DFT results

La2CuAl3 (Fmmm) by r²SCAN → colour CIELAB (L*) 75, colour CIELAB (a*) 0.00, colour CIELAB (b*) -1, colour CIELAB (C*) 1
BiPdTe (Pmn21) by r2SCAN+rVV10 → colour CIELAB (L*) 81, colour CIELAB (a*) -1, colour CIELAB (b*) 2, colour CIELAB (C*) 2
YAmN2 (R-3m) by r²SCAN → colour CIELAB (L*) 58, colour CIELAB (a*) 1, colour CIELAB (b*) -9, colour CIELAB (C*) 9
La2Sc2Ga2O (I4/mmm) by r²SCAN → colour CIELAB (L*) 74, colour CIELAB (a*) 1, colour CIELAB (b*) 3, colour CIELAB (C*) 3
Y3Mg3Ag2 (P-62m) by r²SCAN → colour CIELAB (L*) 82, colour CIELAB (a*) -2, colour CIELAB (b*) 9, colour CIELAB (C*) 9
Au4Ga4Sn3 (Immm) by r²SCAN → colour CIELAB (L*) 91, colour CIELAB (a*) 1, colour CIELAB (b*) 0.00, colour CIELAB (C*) 1
CaMg2In9 (P4/mmm) by r²SCAN → colour CIELAB (L*) 94, colour CIELAB (a*) 0.00, colour CIELAB (b*) 2, colour CIELAB (C*) 2
La3Cu2In7 (R-3m) by r²SCAN → colour CIELAB (L*) 82, colour CIELAB (a*) 1, colour CIELAB (b*) 2, colour CIELAB (C*) 2